Formula; Space group; System; Method; Result
monoclinic Ti2Ag3; #12; -; DFT-HSE06; frequency of the lowest Γ-point optical mode (negative values denote imaginary frequencies) 103.5 cm^-1
Sc2InAl2N5; R3m; -; SevenNet-0+D3(BJ) (machine-learned potential); frequency of the lowest Γ-point optical mode (negative values denote imaginary frequencies) 103.6 cm^-1
SnHg3ZnS5; R3m; -; DFT-r2SCAN; frequency of the lowest Γ-point optical mode (negative values denote imaginary frequencies) -25.04 cm^-1
tetragonal ordered Sc0.5In0.5N; #141; -; DFT-r2SCAN; "frequency of the lowest Γ-point optical mode (negative values denote imaginary frequencies) 146.1 cm^-1; Tr(κ_L)/3 at 300 K 14.30 W/(m K); κ_lat ⊥ c at 300 K 14.59 W/(m K); lattice contribution to the c-axis thermal conductivity at 300 K 13.72 W/(m K); orientation-averaged phonon thermal conductivity at 300 K for isotopically pure material 14.31 W/(m K)"
tetragonal Y2ZrC3; #139; -; MACE-MPA-0 (machine-learned potential); frequency of the lowest Γ-point optical mode (negative values denote imaginary frequencies) -64.99 cm^-1
Sr2YBiO6; C2/m; -; MACE-MPA-0 (machine-learned potential); frequency of the lowest Γ-point optical mode (negative values denote imaginary frequencies) 46.70 cm^-1
NiAs-type PtSn; #194; -; DFT-HSE06; frequency of the lowest Γ-point optical mode (negative values denote imaginary frequencies) 78.04 cm^-1
cubic NaSrAlH6; #216; +4.5% shear strain between [001] and [110]; r²SCAN+D4; "frequency of the lowest Γ-point optical mode (negative values denote imaginary frequencies) -113.6 cm^-1; ε_∞ (isotropic average) 3.592; mean long-wavelength refractive index 1.895"